DFT results

When FeBe8Ge3Si4P16 (space group I-4) is calculated with r2SCAN, the volume of the conventional unit cell is 1091 Å³ and the number of formula units Z is 2. We ran HSE06 on K2PdS2 (space group Cmc21) and found that its volume of the conventional unit cell (Z = 4) is 501.8 Å³ and its volume per atom is 25.09 Å³. When Zr3S (space group P42/n) is calculated with r2SCAN, the volume of the conventional unit cell (Z = 8) is 617.9 Å³. We ran r2SCAN on BaSi2B2O8 (space group Pnma) and found that its volume of the conventional unit cell (52 atoms) is 607.4 Å³. When Na2CdGe2Se6 (space group Cc) is calculated with rVV10, the volume of the conventional unit cell is 1242 Å³ and the number of atoms in the cell is 44. When TaMoIr6 (space group P-6m2) is calculated with PBEsol, the volume of the conventional unit cell (Z = 1) is 115.3 Å³. We ran r2SCAN on Zr3Ru2Rh4B6 (space group P1) and found that its volume of the conventional unit cell is 178.9 Å³, its number of formula units Z is 1 and its volume per atom is 11.93 Å³. When skutterudite CeFe4P12 is calculated with r2SCAN, the volume of the conventional unit cell (34 atoms) is 467.5 Å³. When K2CdSnS4 (space group I-4) is calculated with r2SCAN, the volume of the conventional unit cell (16 atoms) is 461.6 Å³. When SrCaHf2O6 (space group Imm2) is calculated with r2SCAN, the volume of the conventional unit cell is 265.4 Å³, the number of atoms in the cell is 20 and the volume per atom is 13.27 Å³. We ran PBEsol on D022 NbNi3 and found that its volume of the conventional unit cell is 95.13 Å³, its number of atoms in the cell is 8 and its volume per atom is 11.89 Å³. We ran vdW-DF2 on Ni9ZnSb2 (space group P4/mmm) and found that its volume of the conventional unit cell is 161.9 Å³, its number of atoms in the cell is 12 and its volume per atom is 13.50 Å³. When BaSr3 (space group Fm-3m) is calculated with r2SCAN, the volume of the conventional unit cell is 927.0 Å³, the number of atoms in the cell is 16 and the volume per atom is 57.94 Å³. When Pb3GeO5 (space group P21) is calculated with r2SCAN, the volume of the conventional unit cell is 311.6 Å³, the number of atoms in the cell is 18 and the volume per atom is 17.31 Å³. When ZnIn2As2Te (space group Cc) is calculated with r2SCAN, the volume of the conventional unit cell is 685.0 Å³ and the number of formula units Z is 4. We ran SOGGA on Ca6Mg2N (space group Fm-3m) and found that its volume of the conventional unit cell (Z = 4) is 1065 Å³. We ran LDA on TiWO5 (space group I4mm) and found that its volume of the conventional unit cell (Z = 2) is 235.7 Å³. We ran PET-MAD-S 1.6 (machine-learned potential) on TaRu3 (space group Pm-3m) and found that its volume of the conventional unit cell (4 atoms) is 58.29 Å³. When HfTiGe2Si2 (space group F222) is calculated with r2SCAN, the volume of the conventional unit cell is 381.4 Å³, the number of formula units Z is 4 and the volume per atom is 15.89 Å³. We ran PET-OMat-S (machine-learned potential) on NiCoB (space group Fmmm) and found that its volume of the conventional unit cell (24 atoms) is 207.5 Å³. When YAl7N8 (space group P3m1) is calculated with PET-OMat-S (machine-learned potential), the volume of the conventional unit cell (Z = 1) is 183.4 Å³ and the volume per atom is 11.46 Å³. When Zr2MoIn (space group Fm-3m) is calculated with r2SCAN, the volume of the conventional unit cell is 325.3 Å³ and the number of formula units Z is 4. When MgScZr2 (space group Pmm2) is calculated with r2SCAN, the volume of the conventional unit cell is 93.62 Å³ and the number of atoms in the cell is 4. We ran PBEsol on Cs3LaSc2S6 (space group Cm) and found that its volume of the conventional unit cell (24 atoms) is 649.6 Å³. When MoNi3P2 (space group Pmc21) is calculated with r2SCAN, the volume of the conventional unit cell (12 atoms) is 138.8 Å³. When TaCu (space group P4/nmm) is calculated with PBEsol, the volume of the conventional unit cell is 58.54 Å³ and the number of atoms in the cell is 4. When Ti2Ag5 (space group I4/mmm) is calculated with PBEsol, the volume of the conventional unit cell (Z = 2) is 232.3 Å³. We ran PET-OMat-S (machine-learned potential) on MgZn (space group Pmmn) and found that its volume of the conventional unit cell is 74.11 Å³ and its number of atoms in the cell is 4. We ran r2SCAN on KMnTc2O8 (space group P-3m1) and found that its volume of the conventional unit cell is 201.5 Å³ and its number of atoms in the cell is 12. We ran PBEsol on Al3In2As2Sb3 (space group Cm) and found that its volume of the conventional unit cell (20 atoms) is 574.2 Å³. We ran PBEsol on MoSi4C5 (space group P3m1) and found that its volume of the conventional unit cell is 108.1 Å³ and its number of atoms in the cell is 10. When TaNbInC (space group P-3m1) is calculated with r2SCAN, the volume of the conventional unit cell is 125.4 Å³, the number of atoms in the cell is 8 and the volume per atom is 15.67 Å³.